Calculated properties

* K2Pd3Se4 (space group Fddd), 300 K: r²SCAN+rVV10 cubic forces at classical thermal displacements percent of harmonic 23, four phonon percent of heat carrying phonons scattering 15, tunnelling percent of conductivity 11
* SnGe2Se3 (space group P3m1), at 300 K: r²SCAN+rVV10 cubic forces at classical thermal displacements percent of harmonic 22, four phonon percent of heat carrying phonons scattering 11, tunnelling percent of conductivity 19
* Ba3MnSn2O9 (space group P-3m1), 300 K: r²SCAN+U cubic forces at classical thermal displacements percent of harmonic 16, four phonon percent of heat carrying phonons scattering 6, tunnelling percent of conductivity 7
* Fe2(HPO3)3 (space group P63/m), at 300 K: r²SCAN+U cubic forces at classical thermal displacements percent of harmonic 15
* CaCr2O4 (calcium chromite) (space group Pnma), 300 K: r²SCAN+U cubic forces at classical thermal displacements percent of harmonic 13, four phonon percent of heat carrying phonons scattering 3, tunnelling percent of conductivity 3
* VP4 (vanadium tetraphosphide) (space group C2/c), 300 K: r²SCAN cubic forces at classical thermal displacements percent of harmonic 15, four phonon percent of heat carrying phonons scattering 4, tunnelling percent of conductivity 1
* W3MoS8 (space group P-6m2), at 300 K: r²SCAN+rVV10 cubic forces at classical thermal displacements percent of harmonic 12, four phonon percent of heat carrying phonons scattering 5, tunnelling percent of conductivity 0.00
* Rb2TiTeO6 (space group R3), 600 K: r²SCAN cubic forces at classical thermal displacements percent of harmonic 20, four phonon percent of heat carrying phonons scattering 14, tunnelling percent of conductivity 22
* BaLu2O4 (space group Cmcm), 300 K: r²SCAN cubic forces at classical thermal displacements percent of harmonic 16, four phonon percent of heat carrying phonons scattering 7, tunnelling percent of conductivity 4
* Ba2ZnSe2F2 (space group P-4m2), 300 K: r²SCAN cubic forces at classical thermal displacements percent of harmonic 22, four phonon percent of heat carrying phonons scattering 7, tunnelling percent of conductivity 3
* MnSiO3 (manganese metasilicate) (space group P21/c), 600 K: r²SCAN+U cubic forces at classical thermal displacements percent of harmonic 20, four phonon percent of heat carrying phonons scattering 18, tunnelling percent of conductivity 39
* HgZn3S4 (space group Pmn21), at 300 K: r²SCAN cubic forces at classical thermal displacements percent of harmonic 22, four phonon percent of heat carrying phonons scattering 20, tunnelling percent of conductivity 3